Compound & Symmetry & Method & Result \\
\hline
CoNi2IrAl4 & Pmmm & PBEsol & volume of the conventional unit cell 96.67 Å³; number of atoms in the cell 8; volume per atom 12.08 Å³ \\
Ga$_6$VNb & C2/m & PET-MAD-S 1.6 (machine-learned potential) & volume of the conventional unit cell (16 atoms) 240.5 Å³ \\
PdSr$_2$O$_3$ & Immm & r2SCAN+rVV10 & volume of the conventional unit cell (Z = 2) 178.7 Å³ \\
HfZr3NbC3N2 & Imm2 & r2SCAN & volume of the conventional unit cell (20 atoms) 244.4 Å³; volume per atom 12.22 Å³ \\
Co$_2$FeMnP$_4$ & Pmc2$_1$ & r2SCAN & volume of the conventional unit cell 182.7 Å³; number of formula units Z 2 \\
zinc germanium nitride & R$\bar{3}$m & MACE-MPA-0 (machine-learned potential) & volume of the conventional unit cell (hexagonal axes) 121.1 Å³; number of formula units Z 3; volume per atom 10.09 Å³ \\
Mn$_2$CuTlTe$_4$ & Cmcm & r2SCAN+rVV10 & volume of the conventional unit cell (Z = 4) 836.8 Å³; volume per atom 26.15 Å³ \\
ordered Hg$_{0.5}$Zn$_{0.5}$S$_{0.5}$Te$_{0.5}$ & R3m & PBEsol & volume of the conventional unit cell (hexagonal axes, 12 atoms) 318.3 Å³; volume per atom 26.52 Å³ \\
octalithium stannate & R$\bar{3}$ & HSE06 & volume of the conventional unit cell (hexagonal axes, Z = 3) 388.8 Å³ \\
CuGeNS & P6$_3$mc & LDA & volume of the conventional unit cell (8 atoms) 150.0 Å³ \\
Al$_2$Ga$_2$N$_3$As & Cmm2 & HSE06 & volume of the conventional unit cell 214.1 Å³; number of atoms in the cell 16 \\
BiAgO$_2$ & R$\bar{3}$m & r2SCAN & volume of the conventional unit cell (hexagonal axes, 12 atoms) 184.4 Å³ \\
Sc$_3$AsS$_2$ & Immm & r2SCAN & volume of the conventional unit cell 224.3 Å³; number of atoms in the cell 12 \\
AlZnPdBa & R3m & PET-OMat-S (machine-learned potential) & volume of the conventional unit cell (hexagonal axes) 303.2 Å³; number of formula units Z 3 \\
ZrMo2C2 & R-3m & r2SCAN & volume of the conventional unit cell (hexagonal axes) 189.0 Å³; number of atoms in the cell 15 \\
CaAgK$_2$Cl$_5$ & Cmc2$_1$ & r2SCAN+rVV10 & volume of the conventional unit cell (Z = 4) 946.4 Å³ \\
AlMnB & C2/m & r2SCAN & volume of the conventional unit cell 125.0 Å³; number of atoms in the cell 12; volume per atom 10.42 Å³ \\
Ag$_{2}$SSe$_{2}$TeY$_{2}$ & Cm & r2SCAN & volume of the conventional unit cell 402.9 Å³; number of formula units Z 2 \\
Ge2ZrTiO6 & P4mm & LDA & volume of the conventional unit cell 125.9 Å³; number of formula units Z 1 \\
Sr$_6$YAlB$_6$O$_{18}$ & R$\bar{3}$ & r2SCAN & volume of the conventional unit cell (hexagonal axes) 1164 Å³; number of atoms in the cell 96 \\
InK$_4$Br$_5$ & I4/m & vdW-DF-cx & volume of the conventional unit cell 713.6 Å³; number of formula units Z 2 \\
KCoHfSe3 & P21/m & r2SCAN & volume of the conventional unit cell 297.7 Å³; number of formula units Z 2 \\
TaO$_4$ & P4/mcc & r2SCAN & volume of the conventional unit cell (10 atoms) 105.3 Å³ \\
ordered Sc$_{0.5}$In$_{0.5}$YN$_2$ & Cm & LDA & volume of the conventional unit cell 206.2 Å³; number of atoms in the cell 16 \\
PuY$_2$K$_3$Se$_6$ & C2/m & r2SCAN+rVV10 & volume of the conventional unit cell 697.2 Å³; number of atoms in the cell 24 \\
Ti$_8$S$_3$ & C2/m & r2SCAN & volume of the conventional unit cell 1335 Å³; number of atoms in the cell 88; volume per atom 15.17 Å³ \\
CrMoTe4 & P1 & r2SCAN+rVV10 & volume of the conventional unit cell (24 atoms) 626.6 Å³; volume per atom 26.11 Å³ \\
α-NaS & P-62m & PBEsol & volume of the conventional unit cell (12 atoms) 264.3 Å³ \\
ZnLiF$_3$ & Pm$\bar{3}$m & PET-MAD-S 1.6 (machine-learned potential) & volume of the conventional unit cell (5 atoms) 44.89 Å³; volume per atom 8.977 Å³ \\
PtNi$_2$Co$_{21}$ & Immm & r2SCAN & volume of the conventional unit cell (Z = 2) 528.8 Å³ \\
Ag2HgSiS4 & Pmn21 & r2SCAN+rVV10 & volume of the conventional unit cell (Z = 2) 351.8 Å³; volume per atom 21.99 Å³ \\
SrVCr2O7 & Pmmn & PBE+U & volume of the conventional unit cell 316.1 Å³; number of formula units Z 2 \\